Simulation summary

At the r2SCAN meta-GGA level, monoclinic SrMnS2 (P21/c) shows a unit cell volume of 373.1 Å³ and a number of atoms in the cell of 16.
According to r2SCAN meta-GGA, rhombohedral ordered Ba0.5Sr0.5Te (R3m) has a unit cell volume (hexagonal axes, 12 atoms) of 490.4 Å³.
At the PET-OMAD-S (machine-learned potential) level, wurtzite CdSe shows a conventional cell volume (Z = 2) of 112.6 Å³ and a volume per atom of 28.16 Å³.
According to SCAN, rock-salt TiN (Fm-3m) has a unit cell volume of 75.91 Å³ and a number of atoms in the cell of 8.
At the r2SCAN+rVV10 level, CaF (P4/nmm) shows a unit cell volume of 85.44 Å³ and a number of formula units Z of 2.
According to r2SCAN meta-GGA, hexagonal LaAu3Al2 (P6/mmm) has a conventional cell volume of 120.1 Å³ and a number of formula units Z of 1.
At the r2SCAN+rVV10 level, Hf5Sn2Se12 (C2/m) shows a unit cell volume (38 atoms) of 1114 Å³.
At the GGA-PBEsol level, orthorhombic CaF2 shows a unit cell volume (12 atoms) of 146.3 Å³.
According to r2SCAN+D3(BJ)-ATM, Cs4BeSb2 (R-3m) has a unit-cell volume (hexagonal axes, Z = 3) of 1045 Å³.
According to r2SCAN meta-GGA, orthorhombic W3Zn2CdGa6 (Fmmm) has a volume of the conventional unit cell of 726.3 Å³, a number of atoms in the cell of 48 and a volume per atom of 15.13 Å³.
At the GGA-PBE level, tetragonal Lu2Ru (I4/mcm) shows a conventional cell volume (Z = 4) of 273.2 Å³.
At the PET-OMat-S (machine-learned potential) level, monoclinic Cd6Te4SSe (Cm) shows a volume of the conventional unit cell (24 atoms) of 800.9 Å³.